Na4P3 (Cmcm, No. 63) by r2SCAN => single-axis rms displacement u_rms (Na, 298 K) 0.155 angstrom, single-axis rms displacement u_rms (P, 298 K) 0.116 angstrom